Computed values

Task: estimate the DFT-r2SCAN result for BaAgP$_{3}$O$_{9}$ in P2$_{1}$2$_{1}$2$_{1}$, #19.
Answer: P–O nearest-neighbor distance 1.48 Å, Ag–O nearest-neighbor distance 2.36 Å and Ba–O nearest-neighbor distance 2.71 Å

Task: estimate the EAM (force field) result for Ni$_{3}$CuAl$_{6}$ in P3m1, #156 (+2.25% shear strain between [1-100] and [0001]).
Answer: energy difference ΔE with respect to the unstrained lattice 0.468 meV atom⁻¹ and shearing stress (τ) 0.415 GPa